We ran r²SCAN on Ca2Pt2Zn3 in C2/m and found that its interband ε2 (3 eV) is 6.5 and its interband ε2 (5 eV) is 5.6.